Simulation summary

CuBSe2(101) [I-42d] deposited on Si(100) [Fd-3m] / r2SCAN+rVV10 / interfacial work of separation 1.54 J/m2 / shortest distance across the interface 2.32 Å / interface dipole -0.0526 eV
BaSr2MgI8 (space group P2/m) / r2SCAN+rVV10 / average QTAIM atomic volume of Ba 29.7 Å3 / average QTAIM atomic volume of Sr 20.7 Å3 / average QTAIM atomic volume of Mg 6.8 Å3 / average QTAIM atomic volume of I 55.4 Å3
tetragonal FeCoGa2 (space group No. 123) / r2SCAN / average imaginary part of the interband relative permittivity (800–2500 nm) 23
tetragonal GeSi11C12 (space group No. 115), (101) slab / r2SCAN (remark: may be polar) / surface energy σ 3.4 J/m2
MgZn3S4 (space group P-43m), Ni on Mg's site, in the growth that favours it most / r2SCAN with HSE06 band edges / formation energy ΔE_f with the Fermi level at the center of the bandgap 0.39 eV
orthorhombic ScC (scandium monocarbide) (space group No. 62) / r2SCAN / λ_dip (reflectance) 440 nm / dip reflectivity R_dip 27 %
MnCrF4 (space group P21/c) / r2SCAN+U / E_form -2.8 eV per atom
monoclinic La3Rh2Pt7 (space group No. 12), neutral Xe_i defect, supercell of 36 atoms / r2SCAN / density of states within about 0.4 eV of the Fermi energy 0.686 states/eV per atom
tetragonal Ca2Ir3InGa4 (space group No. 115) / r2SCAN / N(E_F) 0.40 per eV per atom
rhombohedral CoNi4 (space group No. 166), (0001) slab, Ni-terminated, with Ni and Co beneath / r2SCAN / surface energy σ 2.2 J/m2
tetragonal ordered Cd0.5Zn0.5SnSb2 (space group No. 82), valence-band holes / r2SCAN with spin–orbit coupling (remark: The undoped crystal's own electrons and holes change the coefficient by 10 μV/K or more up to 10¹⁹ per cm³ at 300 K, up to 10¹⁹ at 600 K and up to 10²⁰ at 900 K, and the second set's often at heavier doping and lower temperature too. Those values, of which some even have their sign reversed, hang on the gap, and on giving electrons and holes the same relaxation time. r2SCAN usually makes a gap too narrow) / highest power factor normalised by the relaxation time at room temperature 4.3 ×10¹⁰ W/(m K² s) / highest power factor normalised by the relaxation time at 600 K 17 ×10¹⁰ W/(m K² s) / highest power factor normalised by the relaxation time at 900 K 36 ×10¹⁰ W/(m K² s)
monoclinic Ni2CuBi4 (space group No. 11) / PBEsol / length of lattice vector a 3.904 Å / b lattice parameter 12.60 Å / lattice parameter c 6.652 Å